Computed values

formula  symmetry  method  result
orthorhombic Rb2Zn(N3)4  No. 29  DFT-r2SCAN  stiffness coefficient c11 26.9 GPa; stiffness coefficient c12 12.0 GPa; stiffness coefficient c13 9.3 GPa; stiffness coefficient c22 30.8 GPa; stiffness coefficient c23 15.8 GPa; stiffness coefficient c33 18.3 GPa
trigonal Sr3Al2SbO9  No. 164  DFT-r2SCAN  stiffness coefficient c11 321 GPa; stiffness coefficient c12 105 GPa; stiffness coefficient c13 90.6 GPa; stiffness coefficient c33 341 GPa; stiffness coefficient c44 101 GPa; stiffness coefficient c14 18.0 GPa
CaCu3S3  R-3  DFT-r2SCAN  stiffness coefficient c11 126 GPa; stiffness coefficient c12 59.5 GPa; stiffness coefficient c13 42.1 GPa; stiffness coefficient c33 104 GPa; stiffness coefficient c44 26.3 GPa; stiffness coefficient c14 0.5 GPa
tetragonal MnCu4Au5  No. 123  DFT-r2SCAN  stiffness coefficient c11 147 GPa; stiffness coefficient c12 147 GPa; stiffness coefficient c13 146 GPa; stiffness coefficient c33 163 GPa; stiffness coefficient c44 67.2 GPa; stiffness coefficient c66 79.1 GPa
orthorhombic Mg3Mn2O8  No. 64  r²SCAN+U  stiffness coefficient c44 57.7 GPa; stiffness coefficient c55 80.7 GPa; stiffness coefficient c66 67.5 GPa
Cs2Ga2O(BO3)2  P21/c  DFT-r2SCAN  stiffness coefficient c46 -1.5 GPa
orthorhombic NH4CH2NS2  No. 29  r²SCAN+rVV10  stiffness coefficient c44 7.7 GPa; stiffness coefficient c55 11.3 GPa; stiffness coefficient c66 7.2 GPa
tetragonal SrFeAgP  No. 129  DFT-r2SCAN  stiffness coefficient c11 115 GPa; stiffness coefficient c12 41.5 GPa; stiffness coefficient c13 32.7 GPa; stiffness coefficient c33 83.1 GPa; stiffness coefficient c44 12.6 GPa; stiffness coefficient c66 57.3 GPa